DFT results

r2SCAN+U run on Mg1 Mn1 O6 Y2 [P2_1/c], evaluated at temperature T = 300 K finished: lattice thermal conductivity along the a axis = 7.1 W/m·K, b-direction phonon thermal conductivity k_ph = 7.0 W/m·K, κ_L,c = 7.2 W/m·K